C11H17Br2N3Zn in P-1 | r2SCAN+rVV10 | electron density of states mass: 9.1 m_e | effective density of conduction states at 300 K: 6.9e+20 per cm³ | distance to the next conduction band: 0.02 eV | hole mass: 14 m_e | hole density of states mass: 8.9 m_e | effective density of valence states at 300 K: 6.7e+20 per cm³
C7H12N2O3 in P-1 | r2SCAN+rVV10 | electron density of states mass: 4.8 m_e | effective density of conduction states at 300 K: 2.7e+20 per cm³ | distance to the next conduction band: 0.10 eV | hole density of states mass: 23 m_e | effective density of valence states at 300 K: 2.8e+21 per cm³ | distance to the next valence band: 0.53 eV